Simulation summary

orthorhombic intermetallic NbSn2 (Fddd); r2SCAN+rVV10; net magnetic moment: 0.00 μB/formula unit
rhombohedral Ti2VMoC4 (titanium vanadium molybdenum carbide) (R-3m); DFT (r2SCAN); net magnetic moment: 0.00 μB/formula unit
orthorhombic FeMnB (iron manganese boride) (Ima2); DFT (PBEsol); net magnetic moment: 1.30 μB/formula unit
NaCo4B4 (P42/n); DFT (r2SCAN); net magnetic moment: 0.00 μB/formula unit
rhombohedral Li5Rh3O8 (lithium rhodium oxide) (R-3m); DFT (r2SCAN); net magnetic moment: 0.00 μB/formula unit
corundum-type Ga2O3; hybrid DFT (HSE06); net magnetic moment: 0.00 μB/formula unit
monoclinic YAl7C32N16H32Br24 (C2); r2SCAN+D4; net magnetic moment: 0.00 μB/formula unit
tetragonal Sc2AgSi2 (scandium silver silicide) (P4/mbm); DFT (r2SCAN); net magnetic moment: 0.00 μB/formula unit
cubic Sr3SnSeS3 (Pm-3m); DFT (r2SCAN); net magnetic moment: 0.00 μB/formula unit
LiSrN (P42/mmc); r2SCANh; net magnetic moment: 0.00 μB/formula unit
orthorhombic Co2N (cobalt nitride) (Pnnm); DFT (r2SCAN); net magnetic moment: 0.00 μB/formula unit
rhombohedral intermetallic Cr7Mn (R-3m); DFT (r2SCAN); net magnetic moment: 0.00 μB/formula unit
trigonal intermetallic Mg12Zn7Al2 (P-3); DFT (r2SCAN); net magnetic moment: 0.00 μB/formula unit
hexagonal K2Pd3As (potassium palladium arsenide) (P63/mmc); DFT (r2SCAN); net magnetic moment: 0.00 μB/formula unit
monoclinic Ba8CdSn7O16 (barium cadmium tin oxide) (Cm); r2SCANh; net magnetic moment: 0.00 μB/formula unit
tetragonal HfVN2 (hafnium vanadium nitride) (I41/amd); SOGGA (remark: not the ground state); net magnetic moment: 0.81 μB/formula unit